Within r²SCAN, scandium niobium nitride (Sc3NbN4) (space group P63/mmc, hexagonal) is found to have a unit-cell volume of 180.0 Å³ and a number of atoms in the cell of 16.
Ca1 Ge1 H6 O6 (space group R3, rhombohedral) was studied in r2SCAN+rVV10, where its unit-cell volume (hexagonal axes) equals 360.4 Å³ and its number of atoms in the cell equals 42.
the Sr-Ca-Mg compound Sr2Ca6Mg (space group P-6m2, hexagonal) was studied in r²SCAN, where its unit-cell volume (Z = 1) equals 397.3 Å³ and its volume per atom equals 44.15 Å³.
lead rhodium oxide (Pb2Rh2O5) (space group P4/mmm, tetragonal) was studied in MACE-MPA-0 (machine-learned potential), where its unit-cell volume (9 atoms) equals 127.3 Å³ and its volume per atom equals 14.15 Å³.
Within r²SCAN, iron copper beryllium silicide (Fe4Cu2Be9Si3) (space group C2, monoclinic) is found to have a unit cell volume (36 atoms) of 337.3 Å³.
Mn2VF6 (space group Pbcn) was studied in r²SCAN, where its volume of the unit cell (Z = 4) equals 453.2 Å³ and its volume per atom equals 12.59 Å³.
ordered Ge0.25Si0.75O2 (space group C2, monoclinic) was studied in LDA, where its unit cell volume (24 atoms) equals 293.4 Å³ and its volume per atom equals 12.22 Å³.
Within r²SCAN, hafnium tin sulfide (HfSnS4) (space group Imma, orthorhombic) is found to have a unit cell volume of 563.4 Å³, a number of formula units Z of 4 and a volume per atom of 23.47 Å³.
the Mg-Ga compound Mg2Ga (space group Cmcm, orthorhombic) was studied in r²SCAN, where its volume of the unit cell equals 236.2 Å³, its number of formula units Z equals 4 and its volume per atom equals 19.68 Å³.
CrFeCoPb (space group F-43m) was studied in PET-OMat-S (machine-learned potential), where its unit cell volume (Z = 4) equals 228.1 Å³.
Within r2SCAN+rVV10, ScZrFeGe2 (space group C2/m) is found to have a unit cell volume (Z = 4) of 333.5 Å³.
strontium gold silicide (Sr2AuSi3) (space group Fmmm, orthorhombic) was studied in r²SCAN, where its volume of the conventional unit cell (48 atoms) equals 1131 Å³ and its volume per atom equals 23.57 Å³.
Al4 As2 Ga1 P3 (space group Cm, monoclinic) was studied in GGA-PBEsol, where its unit cell volume equals 426.6 Å³ and its number of formula units Z equals 2.
Within LDA, C1 N5 Zr6 (space group P-31m, trigonal) is found to have a unit cell volume of 141.2 Å³ and a number of atoms in the cell of 12.
Within r²SCAN, Cu1 Ge1 Nb1 Si1 (space group P4/nmm, tetragonal) is found to have a unit cell volume of 116.5 Å³ and a number of atoms in the cell of 8.
Within rev-vdW-DF2, WVSeTe3 (space group P3m1) is found to have a unit cell volume of 144.1 Å³ and a number of atoms in the cell of 6.